r2SCAN+rVV10 predicts that Pm-3m LaCd(100) on P63/mmc GaSe(0001), fit 2 has a minimum interfacial distance of 2.79 Å and an interface dipole barrier of -2.11 eV.
r²SCAN gives Yb<sub>2</sub>BeSi<sub>3</sub> (Fmmm, orthorhombic) a Be–Si nearest-neighbor distance of 2.17 Å and an Yb–Si nearest-neighbor distance of 3.01 Å.
r²SCAN predicts that MoCoP<sub>2</sub> (Pnma, orthorhombic) has a V<sub>zz</sub> at the Mo nucleus of 3.58 ×10²¹ V/m², an asymmetry parameter η of the Mo EFG tensor of 1, a magnitude of C<sub>Q</sub>(Mo) of 1.90 MHz, a highest Mo NQR frequency of 0.503 MHz, a V<sub>zz</sub> at the Co nucleus of -1.57 ×10²¹ V/m² and an asymmetry parameter η of the Co EFG tensor of 0.48.
r²SCAN predicts that YZrAs<sub>2</sub> (R-3m, rhombohedral) has a partial DOS of Y 4d states at E<sub>F</sub> per eV and Y atom of 0.36, a partial DOS of Zr 4d states at E<sub>F</sub> per eV and Zr atom of 1.06, a partial DOS of As 4s states at E<sub>F</sub> per eV and As atom of 0.007 and a partial DOS of As 4p states at E<sub>F</sub> per eV and As atom of 0.12.
r²SCAN predicts that MnV<sub>2</sub>Mo (Immm, orthorhombic) has a cell volume per atom of 13.1 Å³/atom.
OFR2 predicts that neutral antisite Sc on the Pt sublattice (Sc<sub>Pt</sub>) (site 2 of 4) in Ca<sub>2</sub>ScPt<sub>7</sub>P<sub>3</sub> (I-4m2, tetragonal) (26-atom cell, from the pure elements) (remark: doubtful: it includes the strain energy of another functional's geometry) has an energy of formation of 0.56 eV.
PBE0 predicts that C<sub>6</sub>H<sub>10</sub>Br<sub>2</sub>N<sub>2</sub>Pt (P2<sub>1</sub>/c, monoclinic) (at 4 GPa) has a computed bandgap energy of 4.30 eV.
r2SCAN+rVV10 predicts that KAuThTe<sub>3</sub> (Cmcm, orthorhombic) has a normalized first moment of the occupied Th 5f projected density of states about the VBM of -1.31 eV, a number of electrons in occupied 5s states per Te atom of 1.7, a normalized first moment of the occupied Te 5s projected density of states about the VBM of -10.80 eV, a number of electrons in occupied 5p states per Te atom of 4.6 and a normalized first moment of the occupied Te 5p projected density of states about the VBM of -2.26 eV.